Within r²SCAN, cubic Ba4Pt3 (space group I-43d) is found to have a shear modulus of 13.8 GPa, a Young's modulus of 36.7 GPa, a Poisson ratio of 0.33, a density of 8.34 g/cm³, a hydrostatic bulk modulus of 35.6 GPa and a universal anisotropy index of 0.70.
Within r²SCAN, Zr4N5 (space group C2/m) is found to have a phonon-limited resistivity at 300 K along the best direction in r2SCAN of 50.91 μΩ cm.
Within rMS-RPBEl, CaZn2Bi2 (space group C2/m) is found to have a calculated band gap of 0.0 eV.
monoclinic Sn3Pb3C4Ge2 (space group Cm) was studied in r²SCAN, where its energy of formation equals 0.9 eV per atom.